formula & space group & case & theory & remark & result \\
\hline
Sc5Te & Cm & - & r²SCAN & - & mean atomic volume 24.1 Å³ per atom \\
Mn$_{3}$Mg$_{2}$F$_{10}$ & C2/m & temperature: 300 & Boltzmann equation in PET-OMat, on a structure that the potential relaxed and DFT didn't & - & off-diagonal fraction κ$_{OD}$/κ$_{L}$ at 300 K (phonon Boltzmann transport, MLFF) 11.08 %; four-phonon scattering fraction for heat-carrying phonons at 300 K (BTE, MLIP) 9.6 %; MLIP-BTE mean free path Λ$_{50}$ at 50% thermal conductivity accumulation at 300 K 14.5 nm; lattice thermal conductivity along the a axis at 300 K from the Boltzmann transport equation with a machine learning interatomic potential 4.23 W/(m·K); bb component of the lattice thermal conductivity tensor at 300 K (BTE with MLIP force constants) 8.51 W/(m·K); lattice thermal conductivity along [001] at 300 K obtained by solving the BTE with MLIP force constants 4.39 W/(m·K) \\
BiTeSe4 & P2/m & - & r2SCAN+rVV10 & - & elastic modulus c$_{11}$ 41.0 GPa; elastic modulus c$_{12}$ 25.3 GPa; elastic modulus c$_{13}$ 23.9 GPa; elastic modulus c$_{22}$ 73.7 GPa; elastic modulus c$_{23}$ 26.9 GPa; elastic modulus c$_{33}$ 71.6 GPa \\
CuNb2O6 & P-1 & at 300 K & r²SCAN & - & median mean free path Λ of thermal energy carriers 23 nm; median group velocity of heat-carrying phonons 3.0 km/s; median relaxation time τ of the heat carriers 7.3 ps \\
Cd$_{2}$Ba$_{3}$Sb$_{4}$ & C2/m & - & r2SCAN+rVV10 & - & Fermi-level DOS including spin-orbit effects 0.11 per eV per atom \\
GaSrGe & P6$_{3}$/mmc & (10$\bar{1}$0) surface plane, outermost layer 0.5 Sr (out of 2 Sr), subsurface Ga (out of GaGe), Ge (out of GaGe), 1.5 Sr (out of 2 Sr) and GaGe & r²SCAN & - & mean in-plane tensile surface stress 1.1 N/m \\
KHF & C2/m & - & r2SCAN+rVV10 & - & energy above the hull (EAH) 50 meV atom⁻¹; atomisation energy per atom 3.31 eV atom⁻¹; volumetric mass density 1.95 g/cc \\
TbNaGeO$_{4}$ & Pnma & - & r²SCAN & 4f levels left out & energy above the hull (EAH) 0.0 meV atom⁻¹; volumetric mass density 5.41 g/cc \\
ScTaNi2Sn2 & R3m & - & r²SCAN & - & bulk modulus 132 GPa \\
In$_{3}$RuY$_{10}$ & P6$_{3}$/mmc & - & r²SCAN & - & modulus of the indium nuclear quadrupole coupling e²Qq/h 140 MHz; highest nuclear quadrupole resonance frequency of indium 21.5 MHz \\
Ag0.5Cu1.5ZnSiS4 & Pc & random alloy & r²SCAN & - & mean nearest-neighbour Ag–S distance 2.51 Å; mean nearest-neighbour Cu–S distance 2.32 Å \\
Y4GeTe4 & C2/m & N on Te's site, site 4i at 0.4 0 0.6, in the growth that favours it most & r2SCAN+rVV10 with HSE06 band edges & further charges may be stable & formation energy E$_{f}$ of the defect with charge -1 for a Fermi level at the top of the valence band 1.77 eV \\